r2SCAN meta-GGA predicts that SrCaCuAu (Amm2, #38) has a wavelength at the reflectance minimum of 630 nm and a dip reflectivity R_dip of 50 %. r2SCAN+rVV10 gives BaLa2Te3 (P-3m1) a wavelength at the reflectance minimum of 520 nm and a dip reflectivity R_dip of 12 %.